Formula	Space group	Case	Method	Remark	Result
tetragonal Pb4Zr3TiO12 (PZT 75/25)	No. 107	free carriers (electrons)	r²SCAN + SOC	-	thermopower at 600 K for a doping level of 1e+18 cm⁻³ -456 uV/K; thermopower at 600 K for a doping level of 1e+19 cm⁻³ -262 uV/K; thermopower at 600 K for a doping level of 1e+20 cm⁻³ -99 uV/K
trigonal Sr3Ga3Ge2SbO14	No. 150	free carriers (electrons)	r²SCAN + SOC	-	thermopower at 600 K for a doping level of 1e+18 cm⁻³ -463 uV/K; thermopower at 600 K for a doping level of 1e+19 cm⁻³ -268 uV/K; thermopower at 600 K for a doping level of 1e+20 cm⁻³ -104 uV/K
AgB3O5	Pna21	electrons	HSE06 + SOC	-	thermopower at 600 K for a doping level of 1e+18 cm⁻³ -577 uV/K; thermopower at 600 K for a doping level of 1e+19 cm⁻³ -380 uV/K; thermopower at 600 K for a doping level of 1e+20 cm⁻³ -192 uV/K; thermopower at 600 K for a doping level of 1e+21 cm⁻³ -62 uV/K
rhombohedral In3GaO6	No. 148	free carriers (electrons)	r²SCAN + SOC	-	thermopower at 600 K for a doping level of 1e+18 cm⁻³ -386 uV/K; thermopower at 600 K for a doping level of 1e+19 cm⁻³ -198 uV/K; thermopower at 600 K for a doping level of 1e+20 cm⁻³ -63 uV/K
gamma-Zr(H2PO4)(PO4)·2H2O	-	free carriers (electrons)	r²SCAN + SOC	The electrons are so heavy that they may hop rather than move in bands, which the calculation assumes	thermopower at 600 K for a doping level of 1e+18 cm⁻³ -778 uV/K; thermopower at 600 K for a doping level of 1e+19 cm⁻³ -580 uV/K; thermopower at 600 K for a doping level of 1e+20 cm⁻³ -382 uV/K; thermopower at 600 K for a doping level of 1e+21 cm⁻³ -190 uV/K
rhombohedral NaLi5Sn4	No. 160	free carriers (electrons)	HSE06 + SOC	-	thermopower at 600 K for a doping level of 1e+18 cm⁻³ -16 uV/K; thermopower at 600 K for a doping level of 1e+19 cm⁻³ -16 uV/K; thermopower at 600 K for a doping level of 1e+20 cm⁻³ -17 uV/K; thermopower at 600 K for a doping level of 1e+21 cm⁻³ -15 uV/K
rhombohedral Bi2Sb2S3	No. 166	free carriers (electrons)	r²SCAN + SOC	The undoped crystal's own electrons and holes change the coefficient by 10 μV/K or more up to 10¹⁸ per cm³ at 300 K, up to 10¹⁹ at 600 K and up to 10²⁰ at 900 K, and the second set's often at heavier doping and lower temperature too. Those values hang on the gap, and on giving electrons and holes the same relaxation time. r2SCAN usually makes a gap too narrow. HSE06 gives these bands a gap of 0.20 eV	thermopower at 600 K for a doping level of 1e+18 cm⁻³ -35 uV/K; thermopower at 600 K for a doping level of 1e+19 cm⁻³ -129 uV/K; thermopower at 600 K for a doping level of 1e+20 cm⁻³ -191 uV/K; thermopower at 600 K for a doping level of 1e+21 cm⁻³ -76 uV/K
trigonal Ag2GaAlO4	No. 164	free carriers (electrons)	HSE06 + SOC	-	thermopower at 600 K for a doping level of 1e+18 cm⁻³ -487 uV/K; thermopower at 600 K for a doping level of 1e+19 cm⁻³ -292 uV/K; thermopower at 600 K for a doping level of 1e+20 cm⁻³ -121 uV/K
orthorhombic NbNiAs	No. 62	free carriers (electrons)	HSE06 + SOC	-	thermopower at 600 K for a doping level of 1e+18 cm⁻³ 9 uV/K; thermopower at 600 K for a doping level of 1e+19 cm⁻³ 9 uV/K; thermopower at 600 K for a doping level of 1e+20 cm⁻³ 1 uV/K; thermopower at 600 K for a doping level of 1e+21 cm⁻³ -54 uV/K
trigonal CaZn2As2	No. 164	free carriers (electrons)	r²SCAN + SOC	The undoped crystal's own electrons and holes change the coefficient by 10 μV/K or more up to 10¹⁸ per cm³ at 900 K, and the second set's often at heavier doping and lower temperature too. Those values hang on the gap, and on giving electrons and holes the same relaxation time. r2SCAN usually makes a gap too narrow. HSE06 gives these bands a gap of 1.18 eV	thermopower at 600 K for a doping level of 1e+18 cm⁻³ -535 uV/K; thermopower at 600 K for a doping level of 1e+19 cm⁻³ -343 uV/K; thermopower at 600 K for a doping level of 1e+20 cm⁻³ -182 uV/K; thermopower at 600 K for a doping level of 1e+21 cm⁻³ -67 uV/K
orthorhombic La2YSbO7	No. 74	p-type carriers	r²SCAN + SOC	-	thermopower at 600 K for a doping level of 1e+18 cm⁻³ 655 uV/K; thermopower at 600 K for a doping level of 1e+19 cm⁻³ 457 uV/K; thermopower at 600 K for a doping level of 1e+20 cm⁻³ 263 uV/K; thermopower at 600 K for a doping level of 1e+21 cm⁻³ 91 uV/K
monoclinic LaYO2(O2)	No. 8	free carriers (electrons)	HSE06 + SOC	-	thermopower at 600 K for a doping level of 1e+18 cm⁻³ -737 uV/K; thermopower at 600 K for a doping level of 1e+19 cm⁻³ -539 uV/K; thermopower at 600 K for a doping level of 1e+20 cm⁻³ -346 uV/K; thermopower at 600 K for a doping level of 1e+21 cm⁻³ -174 uV/K
Sb3O4Cl	P2/c	holes	HSE06 + SOC	-	thermopower at 600 K for a doping level of 1e+18 cm⁻³ 759 uV/K; thermopower at 600 K for a doping level of 1e+19 cm⁻³ 561 uV/K; thermopower at 600 K for a doping level of 1e+20 cm⁻³ 363 uV/K; thermopower at 600 K for a doping level of 1e+21 cm⁻³ 166 uV/K
CaFe2O4-type BaLa2O4	-	free carriers (electrons)	r²SCAN + SOC	-	thermopower at 600 K for a doping level of 1e+18 cm⁻³ -574 uV/K; thermopower at 600 K for a doping level of 1e+19 cm⁻³ -377 uV/K; thermopower at 600 K for a doping level of 1e+20 cm⁻³ -188 uV/K; thermopower at 600 K for a doping level of 1e+21 cm⁻³ -45 uV/K
orthorhombic Hf3O3N2	No. 36	p-type carriers	HSE06 + SOC	-	thermopower at 600 K for a doping level of 1e+18 cm⁻³ 765 uV/K; thermopower at 600 K for a doping level of 1e+19 cm⁻³ 567 uV/K; thermopower at 600 K for a doping level of 1e+20 cm⁻³ 369 uV/K; thermopower at 600 K for a doping level of 1e+21 cm⁻³ 175 uV/K
SiO2	R-3	holes	r²SCAN + SOC	The holes are so heavy that they may hop rather than move in bands, which the calculation assumes	thermopower at 600 K for a doping level of 1e+18 cm⁻³ 796 uV/K; thermopower at 600 K for a doping level of 1e+19 cm⁻³ 598 uV/K; thermopower at 600 K for a doping level of 1e+20 cm⁻³ 399 uV/K; thermopower at 600 K for a doping level of 1e+21 cm⁻³ 198 uV/K
tetragonal TiSn2O6	No. 136	p-type carriers	r²SCAN + SOC	-	thermopower at 600 K for a doping level of 1e+18 cm⁻³ 644 uV/K; thermopower at 600 K for a doping level of 1e+19 cm⁻³ 446 uV/K; thermopower at 600 K for a doping level of 1e+20 cm⁻³ 252 uV/K; thermopower at 600 K for a doping level of 1e+21 cm⁻³ 92 uV/K
CIPS (copper indium phosphorus sulfide)	-	free carriers (electrons)	r²SCAN + SOC	-	thermopower at 600 K for a doping level of 1e+18 cm⁻³ -468 uV/K; thermopower at 600 K for a doping level of 1e+19 cm⁻³ -274 uV/K; thermopower at 600 K for a doping level of 1e+20 cm⁻³ -113 uV/K; thermopower at 600 K for a doping level of 1e+21 cm⁻³ -57 uV/K
orthorhombic CuScSb2S5	No. 36	free carriers (electrons)	r²SCAN + SOC	The undoped crystal's own electrons and holes change the coefficient by 10 μV/K or more up to 10¹⁸ per cm³ at 900 K, and the second set's often at heavier doping and lower temperature too. Those values hang on the gap, and on giving electrons and holes the same relaxation time. r2SCAN usually makes a gap too narrow. HSE06 gives these bands a gap of 1.53 eV	thermopower at 600 K for a doping level of 1e+18 cm⁻³ -502 uV/K; thermopower at 600 K for a doping level of 1e+19 cm⁻³ -308 uV/K; thermopower at 600 K for a doping level of 1e+20 cm⁻³ -147 uV/K; thermopower at 600 K for a doping level of 1e+21 cm⁻³ -69 uV/K
Hg4TeSeS2	I-42m	holes	r²SCAN + SOC	The undoped crystal's own electrons and holes change the coefficient by 10 μV/K or more up to 10¹⁹ per cm³ at 300 K, up to 10²⁰ at 600 K and up to 10²⁰ at 900 K, and the second set's often at heavier doping and lower temperature too. Those values, of which some even have their sign reversed, hang on the gap, and on giving electrons and holes the same relaxation time. r2SCAN usually makes a gap too narrow	thermopower at 600 K for a doping level of 1e+18 cm⁻³ -44 uV/K; thermopower at 600 K for a doping level of 1e+19 cm⁻³ 8 uV/K; thermopower at 600 K for a doping level of 1e+20 cm⁻³ 182 uV/K; thermopower at 600 K for a doping level of 1e+21 cm⁻³ 93 uV/K
orthorhombic LiH2AsO4 (lithium dihydrogen arsenate)	No. 33	free carriers (electrons)	HSE06 + SOC	-	thermopower at 600 K for a doping level of 1e+18 cm⁻³ -511 uV/K; thermopower at 600 K for a doping level of 1e+19 cm⁻³ -315 uV/K; thermopower at 600 K for a doping level of 1e+20 cm⁻³ -137 uV/K
monoclinic BaSnGeO5	No. 15	p-type carriers	r²SCAN + SOC	-	thermopower at 600 K for a doping level of 1e+18 cm⁻³ 762 uV/K; thermopower at 600 K for a doping level of 1e+19 cm⁻³ 563 uV/K; thermopower at 600 K for a doping level of 1e+20 cm⁻³ 365 uV/K; thermopower at 600 K for a doping level of 1e+21 cm⁻³ 166 uV/K
orthorhombic Cs2Zn3S4	No. 72	p-type carriers	HSE06 + SOC	-	thermopower at 600 K for a doping level of 1e+18 cm⁻³ 722 uV/K; thermopower at 600 K for a doping level of 1e+19 cm⁻³ 524 uV/K; thermopower at 600 K for a doping level of 1e+20 cm⁻³ 330 uV/K; thermopower at 600 K for a doping level of 1e+21 cm⁻³ 156 uV/K
monoclinic MgZn2(AsO4)2	No. 14	free carriers (electrons)	HSE06 + SOC	-	thermopower at 600 K for a doping level of 1e+18 cm⁻³ -464 uV/K; thermopower at 600 K for a doping level of 1e+19 cm⁻³ -270 uV/K; thermopower at 600 K for a doping level of 1e+20 cm⁻³ -104 uV/K
tetragonal YAgTe2	No. 113	free carriers (electrons)	HSE06 + SOC	-	thermopower at 600 K for a doping level of 1e+18 cm⁻³ -599 uV/K; thermopower at 600 K for a doping level of 1e+19 cm⁻³ -403 uV/K; thermopower at 600 K for a doping level of 1e+20 cm⁻³ -222 uV/K; thermopower at 600 K for a doping level of 1e+21 cm⁻³ -98 uV/K
tetragonal Mg2SnSiP4	No. 82	free carriers (electrons)	HSE06 + SOC	-	thermopower at 600 K for a doping level of 1e+18 cm⁻³ -563 uV/K; thermopower at 600 K for a doping level of 1e+19 cm⁻³ -369 uV/K; thermopower at 600 K for a doping level of 1e+20 cm⁻³ -199 uV/K; thermopower at 600 K for a doping level of 1e+21 cm⁻³ -82 uV/K
orthorhombic KSr4(BO3)3	No. 40	p-type carriers	HSE06 + SOC	The holes are so heavy that they may hop rather than move in bands, which the calculation assumes	thermopower at 600 K for a doping level of 1e+18 cm⁻³ 755 uV/K; thermopower at 600 K for a doping level of 1e+19 cm⁻³ 556 uV/K; thermopower at 600 K for a doping level of 1e+20 cm⁻³ 358 uV/K; thermopower at 600 K for a doping level of 1e+21 cm⁻³ 154 uV/K
cubic K2Sn2O3	No. 199	free carriers (electrons)	HSE06 + SOC	-	thermopower at 600 K for a doping level of 1e+18 cm⁻³ -615 uV/K; thermopower at 600 K for a doping level of 1e+19 cm⁻³ -418 uV/K; thermopower at 600 K for a doping level of 1e+20 cm⁻³ -234 uV/K; thermopower at 600 K for a doping level of 1e+21 cm⁻³ -113 uV/K